Formula  Symmetry  Case  Method  Remark  (-/+) transition level above the valence band [eV]  (-/+) transition level below the conduction band [eV]
NaPrTe2  Fd-3m, #227  interstitial H atom  r²SCAN+rVV10 with HSE06 band edges  4f levels left out  0.76  0.87